DFT results

When rhombohedral SrMgSe2 (R-3m) is calculated with r2SCAN+rVV10, the elastic modulus c11 is 93.2 GPa, the elastic modulus c12 is 36.7 GPa, the elastic modulus c13 is 35.2 GPa, the elastic modulus c33 is 101 GPa, the elastic modulus c44 is 36.7 GPa and the elastic modulus c14 is 1.1 GPa. We ran GGA-PBEsol on SrLiAuGeS2Se2 (P1) and found that its E_form is -0.9 eV/atom. When orthorhombic CaCuIn4 (Cmcm) is calculated with r²SCAN, the E_form is -0.3 eV/atom. When orthorhombic Cu2SiSeS2 (Imm2) (at T = 600 K) is calculated with r²SCAN, the frequency ω at which the normalized cumulative κ_L of 100 nm grains reaches 50% is 46 cm-1 and the frequency ω at which the normalized cumulative κ_L of 100 nm grains reaches 90% is 284 cm-1. We ran r²SCAN on monoclinic Eu5Pt2 (C2/c) and found that its density of states at the Fermi energy including spin-orbit interaction is 0.92 per eV per atom. When perovskite BiInO3 (Pna21) (+0.75% equibiaxial strain in (100)) is calculated with GGA-PBEsol, the median optical transition energy E_med is 5.642 eV, the energy relative to the unstrained structure is 0.412 meV/atom and the average in-plane stress (tensile positive) is 0.856 GPa. When a CaTe(100)/Si2CN4(100) stack is calculated with r2SCAN+rVV10 with HSE06 band edges, the valence-band offset (CaTe minus Si2CN4) is 1.93 eV and the conduction-band offset (CaTe minus Si2CN4) is -1.81 eV. We ran r2SCAN+rVV10 on a ZnSe(100)/hexagonal CuAlO2(10-10) stack and found that its W_sep is 0.534 J/m2, its minimum interfacial distance is 2.10 angstrom and its interface dipole potential is 0.940 eV.